Simulation summary

cubic Co3Ga (Fm-3m) | BEEF-vdW | unit-cell volume (Z = 4) 186.7 Å³
trigonal Hg4Zn2S3Se3 (P3m1) | DFT (PBEsol) | unit cell volume 298.4 Å³ | number of atoms in the cell 12